Calculations on VPtGa (space group #65) with r2SCAN meta-GGA yield a volume-normalized absorption cross section of a small nanosphere in water (400–700 nm) of 12 μm²/μm³ and a volume-normalized absorption cross section of a small nanosphere in water (700–1350 nm) of 5.4 μm²/μm³. Calculations on HfCuGe (space group Pnma) with r2SCAN meta-GGA yield a volume-normalized absorption cross section of a small nanosphere in water (400–700 nm) of 13 μm²/μm³ and a volume-normalized absorption cross section of a small nanosphere in water (700–1350 nm) of 5.6 μm²/μm³. Calculations on MnCuAu2 (space group I4/mmm) with r2SCAN meta-GGA yield a volume-normalized absorption cross section of a small nanosphere in water (400–700 nm) of 18 μm²/μm³ and a volume-normalized absorption cross section of a small nanosphere in water (700–1350 nm) of 4.2 μm²/μm³. Calculations on Zr₂S₃ (space group #12) with r2SCAN meta-GGA yield a volume-normalized absorption cross section of a small nanosphere in water (400–700 nm) of 25 μm²/μm³ and a volume-normalized absorption cross section of a small nanosphere in water (700–1350 nm) of 11 μm²/μm³. With r2SCAN meta-GGA, we obtain for Ca₂Au₆Si (space group #225) a volume-normalized absorption cross section of a small nanosphere in water (400–700 nm) of 22 μm²/μm³ and a volume-normalized absorption cross section of a small nanosphere in water (700–1350 nm) of 3.6 μm²/μm³. Calculations on PdAuZnGa (space group #216) with r2SCAN meta-GGA yield a volume-normalized absorption cross section of a small nanosphere in water (400–700 nm) of 28 μm²/μm³ and a volume-normalized absorption cross section of a small nanosphere in water (700–1350 nm) of 1.3 μm²/μm³. With r2SCAN meta-GGA, we obtain for Hf₂TiAu (space group #123) a volume-normalized absorption cross section of a small nanosphere in water (400–700 nm) of 16 μm²/μm³ and a volume-normalized absorption cross section of a small nanosphere in water (700–1350 nm) of 3.5 μm²/μm³. With r2SCAN meta-GGA, we obtain for Hf₃ZrAs₂P₂ (space group #156) a volume-normalized absorption cross section of a small nanosphere in water (400–700 nm) of 16 μm²/μm³ and a volume-normalized absorption cross section of a small nanosphere in water (700–1350 nm) of 5.3 μm²/μm³. With r2SCAN meta-GGA, we obtain for BaPd5Si2 (space group Immm) a volume-normalized absorption cross section of a small nanosphere in water (400–700 nm) of 20 μm²/μm³ and a volume-normalized absorption cross section of a small nanosphere in water (700–1350 nm) of 6.2 μm²/μm³. Calculations on V₂Ru₃In (space group #123) with r2SCAN meta-GGA yield a volume-normalized absorption cross section of a small nanosphere in water (400–700 nm) of 7.1 μm²/μm³ and a volume-normalized absorption cross section of a small nanosphere in water (700–1350 nm) of 2.6 μm²/μm³. Calculations on Li₈InO₆ (space group #148) with r2SCAN meta-GGA yield a volume-normalized absorption cross section of a small nanosphere in water (400–700 nm) of 5.3 μm²/μm³ and a volume-normalized absorption cross section of a small nanosphere in water (700–1350 nm) of 18 μm²/μm³. Calculations on Ti₆ZnBi (space group #187) with r2SCAN meta-GGA yield a volume-normalized absorption cross section of a small nanosphere in water (400–700 nm) of 16 μm²/μm³ and a volume-normalized absorption cross section of a small nanosphere in water (700–1350 nm) of 4.7 μm²/μm³. With r2SCAN meta-GGA, we obtain for Sr2ScS3 (space group P-3m1) a volume-normalized absorption cross section of a small nanosphere in water (400–700 nm) of 5.9 μm²/μm³ and a volume-normalized absorption cross section of a small nanosphere in water (700–1350 nm) of 23 μm²/μm³. With r2SCAN meta-GGA, we obtain for CuAu (space group C2/m) a volume-normalized absorption cross section of a small nanosphere in water (400–700 nm) of 28 μm²/μm³ and a volume-normalized absorption cross section of a small nanosphere in water (700–1350 nm) of 1.9 μm²/μm³. Calculations on Sc4HfAs5 (space group Immm) with r2SCAN meta-GGA yield a volume-normalized absorption cross section of a small nanosphere in water (400–700 nm) of 12 μm²/μm³ and a volume-normalized absorption cross section of a small nanosphere in water (700–1350 nm) of 6.9 μm²/μm³. Calculations on Ba₂RhAu (space group #11) with r2SCAN meta-GGA yield a volume-normalized absorption cross section of a small nanosphere in water (400–700 nm) of 17 μm²/μm³ and a volume-normalized absorption cross section of a small nanosphere in water (700–1350 nm) of 5.1 μm²/μm³. With r2SCAN meta-GGA, we obtain for Ag2AuGa (space group Pnma) a volume-normalized absorption cross section of a small nanosphere in water (400–700 nm) of 17 μm²/μm³ and a volume-normalized absorption cross section of a small nanosphere in water (700–1350 nm) of 2.7 μm²/μm³. Calculations on Mg₃Ag₂Zn₂Ga₄ (space group #164) with r2SCAN meta-GGA yield a volume-normalized absorption cross section of a small nanosphere in water (400–700 nm) of 10 μm²/μm³ and a volume-normalized absorption cross section of a small nanosphere in water (700–1350 nm) of 4.0 μm²/μm³. Calculations on TmMgSn (space group #139) with r2SCAN meta-GGA yield a volume-normalized absorption cross section of a small nanosphere in water (400–700 nm) of 14 μm²/μm³ and a volume-normalized absorption cross section of a small nanosphere in water (700–1350 nm) of 6.8 μm²/μm³. With r2SCAN meta-GGA, we obtain for Y₆IrSe₃S₂ (space group #12) a volume-normalized absorption cross section of a small nanosphere in water (400–700 nm) of 23 μm²/μm³ and a volume-normalized absorption cross section of a small nanosphere in water (700–1350 nm) of 14 μm²/μm³. Calculations on NbNiCuZn (space group P4mm) with r2SCAN meta-GGA yield a volume-normalized absorption cross section of a small nanosphere in water (400–700 nm) of 17 μm²/μm³ and a volume-normalized absorption cross section of a small nanosphere in water (700–1350 nm) of 4.5 μm²/μm³. With r2SCAN meta-GGA, we obtain for PrPdCd (space group #189) a volume-normalized absorption cross section of a small nanosphere in water (400–700 nm) of 20 μm²/μm³ and a volume-normalized absorption cross section of a small nanosphere in water (700–1350 nm) of 6.5 μm²/μm³. Calculations on Ba₃Ag₉In₂ (space group #71) with r2SCAN meta-GGA yield a volume-normalized absorption cross section of a small nanosphere in water (400–700 nm) of 28 μm²/μm³ and a volume-normalized absorption cross section of a small nanosphere in water (700–1350 nm) of 4.9 μm²/μm³. With r2SCAN meta-GGA, we obtain for La₄Ni (space group #87) a volume-normalized absorption cross section of a small nanosphere in water (400–700 nm) of 15 μm²/μm³ and a volume-normalized absorption cross section of a small nanosphere in water (700–1350 nm) of 4.0 μm²/μm³. Calculations on NbRh₂ (space group #65) with r2SCAN meta-GGA yield a volume-normalized absorption cross section of a small nanosphere in water (400–700 nm) of 7.2 μm²/μm³ and a volume-normalized absorption cross section of a small nanosphere in water (700–1350 nm) of 2.6 μm²/μm³. With r2SCAN meta-GGA, we obtain for Y₂Ag₂Al₃ (space group #63) a volume-normalized absorption cross section of a small nanosphere in water (400–700 nm) of 22 μm²/μm³ and a volume-normalized absorption cross section of a small nanosphere in water (700–1350 nm) of 7.4 μm²/μm³. With r2SCAN meta-GGA, we obtain for Cu4GaGe (space group Cmcm) a volume-normalized absorption cross section of a small nanosphere in water (400–700 nm) of 19 μm²/μm³ and a volume-normalized absorption cross section of a small nanosphere in water (700–1350 nm) of 2.5 μm²/μm³. With r2SCAN meta-GGA, we obtain for Ba₂Pd₆AsP (space group #166) a volume-normalized absorption cross section of a small nanosphere in water (400–700 nm) of 19 μm²/μm³ and a volume-normalized absorption cross section of a small nanosphere in water (700–1350 nm) of 7.1 μm²/μm³. With r2SCAN meta-GGA, we obtain for ordered IrGa₀.₂₅Al₀.₇₅ (space group #123) a volume-normalized absorption cross section of a small nanosphere in water (400–700 nm) of 15 μm²/μm³ and a volume-normalized absorption cross section of a small nanosphere in water (700–1350 nm) of 6.3 μm²/μm³. With r2SCAN meta-GGA, we obtain for ZrRhZn (space group #189) a volume-normalized absorption cross section of a small nanosphere in water (400–700 nm) of 12 μm²/μm³ and a volume-normalized absorption cross section of a small nanosphere in water (700–1350 nm) of 5.9 μm²/μm³. With r2SCAN meta-GGA, we obtain for CaZn₃Al (space group #107) a volume-normalized absorption cross section of a small nanosphere in water (400–700 nm) of 21 μm²/μm³ and a volume-normalized absorption cross section of a small nanosphere in water (700–1350 nm) of 4.0 μm²/μm³. With r2SCAN meta-GGA, we obtain for YZr₂ (space group #63) a volume-normalized absorption cross section of a small nanosphere in water (400–700 nm) of 14 μm²/μm³ and a volume-normalized absorption cross section of a small nanosphere in water (700–1350 nm) of 4.5 μm²/μm³.